Computed values

When Sc2HfIr2 (P-3m1) is calculated with PBEsol, the unit cell volume is 96.56 Å³ and the number of formula units Z is 1. When VNbO4 (Pmmm) is calculated with SevenNet-l3i5 (machine-learned potential), the cell volume (12 atoms) is 139.8 Å³. When Ba2Ir2S3O (Pm) is calculated with MACE-MPA-0 (machine-learned potential), the unit-cell volume (Z = 1) is 182.6 Å³. When YThAu2InSn (P-4m2) is calculated with r2SCAN, the unit cell volume (Z = 1) is 157.7 Å³. When AlGa2P3 (P3m1) is calculated with PBEsol, the unit cell volume is 121.3 Å³, the number of formula units Z is 1 and the volume per atom is 20.22 Å³. We ran PBEsol on Ba2YInSe5 (Cmc21) and found that its unit cell volume (36 atoms) is 1043 Å³ and its volume per atom is 28.96 Å³. We ran SevenNet-0+D3(BJ) (machine-learned potential) on Ti2N2IBr (Pmm2) and found that its unit cell volume (6 atoms) is 114.2 Å³. We ran r2SCAN on Cd2SiS4 (I-42m) and found that its unit-cell volume (14 atoms) is 346.8 Å³. We ran r2SCAN on SmCu2Ge2 (I4/mmm) and found that its unit cell volume (10 atoms) is 171.1 Å³. We ran PBE on LiBS2 (I-42d) and found that its unit cell volume (16 atoms) is 239.6 Å³. When YScN2 (Cm) is calculated with PBE, the unit cell volume (Z = 6) is 317.1 Å³. We ran PET-MAD-S 1.6 (machine-learned potential) on Ta2GaC (R-3m) and found that its unit cell volume (hexagonal axes) is 170.1 Å³ and its number of formula units Z is 3. When BaSrCu4V4O16 (I-42d) is calculated with r2SCAN+U, the cell volume V (104 atoms) is 1311 Å³. When Li2Pd3Zn (P4/mmm) is calculated with N12, the volume of the unit cell is 79.81 Å³ and the number of formula units Z is 1. We ran PBEsol on AlGaSb2 (P-4m2) and found that its cell volume is 115.4 Å³ and its number of formula units Z is 1. When CaAg2Sn (P4/mmm) is calculated with LDA, the unit cell volume is 82.09 Å³, the number of formula units Z is 1 and the volume per atom is 20.52 Å³. We ran PBEsol on LiY6Ni2 (Immm) and found that its unit cell volume (Z = 4) is 876.2 Å³. When CuAl (Cmcm) is calculated with r2SCAN, the conventional cell volume (8 atoms) is 106.4 Å³ and the volume per atom is 13.30 Å³. When RhNiAl2 (P4/mmm) is calculated with PET-OMat-S (machine-learned potential), the volume of the conventional unit cell (Z = 1) is 51.26 Å³. We ran r2SCAN on Na3AsS4 (Cmc21) and found that its cell volume is 834.9 Å³ and its number of atoms in the cell is 32. When Ag2SbAlS4 (I-4) is calculated with r2SCAN, the unit-cell volume (Z = 2) is 386.5 Å³. We ran OFR2 on ordered In0.5Ga0.5As (Pmm2) and found that its volume of the conventional unit cell (4 atoms) is 82.76 Å³. We ran MACE-MPA-0+D3(BJ) (machine-learned potential) on 2H-WS2 (P63/mmc) and found that its unit cell volume (Z = 2) is 107.6 Å³. When V3Mo3Al2C4 (P-3m1) is calculated with r2SCAN, the volume of the unit cell is 140.0 Å³, the number of formula units Z is 1 and the volume per atom is 11.67 Å³. We ran r2SCAN on Mn5B2P (I4/mcm) and found that its unit-cell volume is 317.8 Å³, its number of atoms in the cell is 32 and its volume per atom is 9.930 Å³. When SnCdTe2 (R3m) is calculated with PBEsol, the conventional cell volume (hexagonal axes) is 466.0 Å³ and the number of atoms in the cell is 12. We ran r2SCAN on Ni2V8O15 (C2/c) and found that its unit cell volume is 979.0 Å³ and its number of atoms in the cell is 100. When ZnIBr3 (Fddd) is calculated with r2SCAN+rVV10, the conventional cell volume is 2702 Å³, the number of atoms in the cell is 80 and the volume per atom is 33.78 Å³. We ran r2SCAN on KSr2RuO5 (Immm) and found that its unit cell volume is 271.4 Å³, its number of formula units Z is 2 and its volume per atom is 15.08 Å³. When Ru2PtNi (C2/m) is calculated with MACE-MPA-0 (machine-learned potential), the unit cell volume (Z = 2) is 109.4 Å³. We ran rev-vdW-DF2 on Sc2Ge3Te6 (R3m) and found that its volume of the unit cell (hexagonal axes) is 938.6 Å³ and its number of formula units Z is 3. When RbInMo2O8 (P-3m1) is calculated with HSE06, the unit cell volume (Z = 1) is 232.0 Å³.